Computed values

With VASP (PBEsol with hybrid band edges), we obtain for a crystal of CuScO2 with magnesium doping of 10^19.6 per cm³, thermally annealed at 450 °C following 450 °C growth at anion share 1 and copper share 0.5 under hydrogen at 10^−0.5 bar (remark: hydrogen from H2 or its compound with the anion, whichever gives it the lower chemical potential) an acceptor transition level relative to the VBM of 0.256 eV.
Calculations on Ga2O3 grown in a hydrogen ambient (10^0 bar, 750 °C, anion share 1) with Mg at a doping level of 10^16 cm⁻³ and given a post-growth anneal at 750 °C with our DFT code (r²SCAN) (remark: hydrogen from H2 or its compound with the anion, whichever gives it the lower chemical potential) yield an acceptor transition level relative to the VBM of 0.385 eV.
Calculations on CuGaSe2:Mg,Cl ([Mg] = 10^19 cm⁻³, [Cl] = 10^18.8 cm⁻³) grown at 400 °C (anion share 1, Cu share 1) with VASP (PBEsol with hybrid band edges) yield an acceptor transition level relative to the VBM of 0.0408 eV, a common logarithm of the compensating charge per cubic centimetre of 19.17 and a dopant supersaturation of 0.634 eV.
With HSE (33% exact exchange) with PBEsol spin-orbit shift, we obtain for Li-doped CuBr (10^20.5 cm⁻³) grown at 100 °C with an anion share of 1 an acceptor transition level relative to the VBM of 0.238 eV.